With LDA, we obtain for NbMo (Pm-3m) a mean density of states in a window of roughly ±0.2 eV centred on E_F of 0.565 states/eV per atom, an average band velocity magnitude at E_F of 8.795 10⁵ m/s, a polycrystalline shear modulus in the Voigt-Reuss-Hill approximation of 90.22 GPa, an E_Hill of 240.8 GPa, a ν_H of 0.334 and a longitudinal wave speed c_L in a polycrystal of 6.066 km s⁻¹.
Calculations on L12 scandium trialuminide ((111)-plane biaxial strain: +2.4%) with WC yield a mean density of states in a window of roughly ±0.2 eV centred on E_F of 0.348 states/eV per atom and an average band velocity magnitude at E_F of 6.676 10⁵ m/s.